DFT results

Crystal, Symmetry, System, Method, Result
wurtzite AlN, P63mc, Ge on Al's site next to interstitial H, HSE06 hybrid DFT, metastable trap level E_t − E_v (-1/-2) 4.67 eV; metastable trap depth E_c − E_t (-1/-2) 0.93 eV
HZO, "Pc, monoclinic", "tungsten atom occupying a hafnium lattice site (W_Hf), alloy with ordered site occupancy", PBE0, metastable trap level E_t − E_v (-1/-2) 5.44 eV